Computed values

r²SCAN+rVV10 predicts that C₅N₆ [P3₂21] has a net magnetization of 0.00 μB/atom.
r²SCAN predicts that RbKRuF₆ [P312] has an electron DOS effective mass of 24 m0, a conduction-band effective DOS at room temperature of 2.9e+21 per cm³, an energy offset of the next same-spin conduction band of 0.00 eV, an energy distance to the bottom of the conduction band of opposite spin of 1.84 eV, a density of states effective mass of holes of 14 m0 and a valence band effective density of states Nv at room temperature of 1.4e+21 per cm³.
r²SCAN+rVV10 gives PbI2 on PtSe2 an interlayer binding energy of 10.92 meV Å⁻², a vertical distance between the layers of 3.607 Å and an interfacial dipole shift of -0.102 eV.
r²SCAN gives Cu₄O(AsO₄)₂ [P-1] a modulus of rigidity (G) of 37.9 GPa, a tensile modulus of 97.3 GPa, a Poisson ratio (ν) of 0.28, a D_calc of 5.01 g/cm³, a K of 65.6 GPa and a universal elastic anisotropy index of 1.6.
r²SCAN gives Li₈N₂Se [I4₁md] an average phonon frequency of the Li atoms of 394 1/cm, an average phonon frequency of the N atoms of 409 1/cm and an average phonon frequency of the Se atoms of 99 1/cm.
r²SCAN gives Tb₃Os₄Ge₁₃ [Pm-3n] a shortest Os–Ge bond length of 2.49 Å, a smallest germanium–germanium separation d_min of 2.60 Å and a shortest Tb–Os bond length of 3.19 Å.
HSE gives Mn₃O₅F [Pmn2₁] a highest Mn on-site moment magnitude within atom-centered spheres of 3.18 μB and a highest O on-site moment magnitude within atom-centered spheres of 0.11 μB.
LDA (VWN) predicts that ZnPbTi₄N₂ [P-6m2] has an electronic density of states near the Fermi level (within about 0.4 eV) of 0.587 states/eV per atom.